Calculated properties

crystal & space group & functional & result \\
\hline
La2MgSb2 & P4/mbm & r²SCAN+rVV10 & ρλ figure of merit along the worst transport axis 117 ×10⁻¹⁶ Ω m² \\
VPd2Cu2 & C2/m & r²SCAN & ρλ figure of merit along the worst transport axis 48.4 ×10⁻¹⁶ Ω m² \\
LaRh2Bi2 & P4/nmm & r²SCAN & ρλ figure of merit along the worst transport axis 29.9 ×10⁻¹⁶ Ω m²; spin polarisation of the current 19 % \\
YPt2O6 & P-31m & r²SCAN & ρλ figure of merit along the worst transport axis 49.5 ×10⁻¹⁶ Ω m²; spin polarisation of the current -95 % \\
ScAuIn2 & I4/mmm & r²SCAN & ρλ figure of merit along the worst transport axis 30.4 ×10⁻¹⁶ Ω m² \\
YbMn4Al8 & I4/mmm & r²SCAN & ρλ figure of merit along the worst transport axis 27.0 ×10⁻¹⁶ Ω m² \\
ZrRu4Zn2Ge & P4/mmm & r²SCAN & ρλ figure of merit along the worst transport axis 11.7 ×10⁻¹⁶ Ω m²; spin polarisation of the current 5 % \\
ZrTa3N6 & P2_1/m & r²SCAN & ρλ figure of merit along the worst transport axis 111 ×10⁻¹⁶ Ω m² \\
Er3Pd7P4 & C2/m & r²SCAN & ρλ figure of merit along the worst transport axis 36.4 ×10⁻¹⁶ Ω m² \\
RhPd3Ge4 & Pm & r²SCAN & ρλ figure of merit along the worst transport axis 33.7 ×10⁻¹⁶ Ω m² \\
Sc4FeSb & C2/c & r²SCAN & ρλ figure of merit along the worst transport axis 67.0 ×10⁻¹⁶ Ω m²; spin polarisation of the current -31 % \\
Ta2Ru5As & Pbam & r²SCAN & ρλ figure of merit along the worst transport axis 31.5 ×10⁻¹⁶ Ω m² \\
Y6Ir5 & Immm & r²SCAN & ρλ figure of merit along the worst transport axis 23.1 ×10⁻¹⁶ Ω m² \\
Ca7MgZn2 & I4/mmm & r²SCAN & ρλ figure of merit along the worst transport axis 39.1 ×10⁻¹⁶ Ω m²; spin polarisation of the current -47 % \\
Ba3ZnGa2 & Cmmm & r²SCAN & ρλ figure of merit along the worst transport axis 26.0 ×10⁻¹⁶ Ω m² \\
La3Au4Ge4 & C2/m & r²SCAN & ρλ figure of merit along the worst transport axis 55.0 ×10⁻¹⁶ Ω m² \\
TbCoSn2 & P-1 & r²SCAN & ρλ figure of merit along the worst transport axis 82.2 ×10⁻¹⁶ Ω m² \\
Ba2PdAgAl6 & R-3m & r²SCAN & ρλ figure of merit along the worst transport axis 34.7 ×10⁻¹⁶ Ω m² \\
CrPd3Pt4 & I4/mmm & r²SCAN & ρλ figure of merit along the worst transport axis 10.5 ×10⁻¹⁶ Ω m²; spin polarisation of the current 14 % \\
Rh5Pt & P4/mmm & r²SCAN & ρλ figure of merit along the worst transport axis 4.44 ×10⁻¹⁶ Ω m² \\
Ca4PtAg & P4/mmm & r²SCAN & ρλ figure of merit along the worst transport axis 24.4 ×10⁻¹⁶ Ω m² \\
Zr5CoPb3 & P6_3/mcm & r²SCAN & ρλ figure of merit along the worst transport axis 48.1 ×10⁻¹⁶ Ω m²; spin polarisation of the current -11 % \\
Nb4W3Mn & P4/mmm & r²SCAN & ρλ figure of merit along the worst transport axis 21.7 ×10⁻¹⁶ Ω m² \\
VMn3Ru4 & Pmmm & r²SCAN & ρλ figure of merit along the worst transport axis 14.7 ×10⁻¹⁶ Ω m²; spin polarisation of the current 26 % \\
PtAgAu2 & Cm & r²SCAN & ρλ figure of merit along the worst transport axis 12.9 ×10⁻¹⁶ Ω m² \\
Sc4P3 & R-3m & r²SCAN & ρλ figure of merit along the worst transport axis 198 ×10⁻¹⁶ Ω m² \\
Pd2PtZn & P4/mmm & r²SCAN & ρλ figure of merit along the worst transport axis 13.7 ×10⁻¹⁶ Ω m² \\
YWMnSi2 & I-4m2 & r²SCAN & ρλ figure of merit along the worst transport axis 27.6 ×10⁻¹⁶ Ω m²; spin polarisation of the current -35 % \\
Y2GaSi & Amm2 & r²SCAN & ρλ figure of merit along the worst transport axis 175 ×10⁻¹⁶ Ω m² \\
VTe3 & P2_1/m & r²SCAN+rVV10 & ρλ figure of merit along the worst transport axis 133 ×10⁻¹⁶ Ω m² \\
CoRh2Ga8 & C2/m & r²SCAN & ρλ figure of merit along the worst transport axis 22.2 ×10⁻¹⁶ Ω m² \\
Sc2InC & R-3m & r²SCAN & ρλ figure of merit along the worst transport axis 190 ×10⁻¹⁶ Ω m² \\